Q: What does r2SCAN meta-GGA give for SrCoIn4 [Cmcm]?
A: The quadrupole coupling size (Co) is 15.3 MHz and the highest NQR line (Co) is 3.26 MHz.

Q: What does r²SCAN+rVV10 with HSE06 band edges give for a Eu substitutional on Tm (Eu_Tm) in thulium oxyiodide [P4/nmm] (at the chemical potential limit most favorable to the defect)?
A: The formation energy with Fermi level in mid gap is 0.51 eV.

Task: estimate the r2SCAN meta-GGA result for RbK2LuBr6 [R3].
Answer: energy of formation -2.15 eV/atom

Task: estimate the HSE06 with spin–orbit coupling result for holes in the valence band of Sr₃AlSb₃ [Cmce].
Answer: highest power factor over relaxation time (300 K) 5.2 ×10¹⁰ W/(m K² s), highest power factor over relaxation time (600 K) 13 ×10¹⁰ W/(m K² s) and highest power factor over relaxation time (900 K) 19 ×10¹⁰ W/(m K² s)

Task: estimate the r²SCAN with spin–orbit coupling result for free carriers (electrons) in Rb₂SeCl₆ [Fm3̄m].
Answer: Seebeck coefficient at 300 K (doping 1e+18 per cm³) -537 μV/K, Seebeck coefficient at 300 K (doping 1e+19 per cm³) -340 μV/K, Seebeck coefficient at 300 K (doping 1e+20 per cm³) -158 μV/K and Seebeck coefficient at 300 K (doping 1e+21 per cm³) -43 μV/K

Task: estimate the r²SCAN+U result for CeVF₆ [C2/m].
Answer: distance to the next valence band of its spin 0.93 eV

Task: estimate the HSE06 hybrid DFT result for a neutral Ga vacancy (V_Ga) (site 2 of 3) in Ga₃Al₂As₄Sb [Cm] (30 atoms/cell).
Answer: calculated widest gap near the Fermi level 1.362 eV and calculated gap between filled and empty levels 0.000 eV

Task: estimate the r²SCAN+rVV10 result for ICl3 [P-1].
Answer: distance to the next valence band 0.44 eV

Q: What does r2SCAN meta-GGA give for NdRh₂Ge₂ [I4/mmm]?
A: The width of hyperbolic range is 0.00 eV and the mean interband ε2 from 800 to 2500 nm is 30.

Task: estimate the r²SCAN+rVV10 result for Rb₂AgH₃ [Fmmm].
Answer: hole mass (along a) 1.6 m_e, hole mass (along b) 2.1 m_e and hole mass (along c) 5.5 m_e

Q: What does r²SCAN+U give for MgNiF₅ [P2₁/c]?
A: The electron mass (at 3° from a) is 5.5 m_e and the electron mass (along b) is 14 m_e.

Q: What does r²SCAN with spin–orbit coupling give for free carriers (electrons) in SrYCuTe₃ [Cmcm] (remark: The undoped crystal's own electrons and holes change the coefficient by 10 μV/K or more up to 10¹⁹ per cm³ at 900 K, and the second set's often at heavier doping and lower temperature too. Those values hang on the gap, and on giving electrons and holes the same relaxation time. r2SCAN usually makes a gap too narrow. HSE06 gives these bands a gap of 0.97 eV)?
A: The highest power factor over relaxation time (300 K) is 4.0 ×10¹⁰ W/(m K² s), the highest power factor over relaxation time (600 K) is 11 ×10¹⁰ W/(m K² s) and the highest power factor over relaxation time (900 K) is 19 ×10¹⁰ W/(m K² s).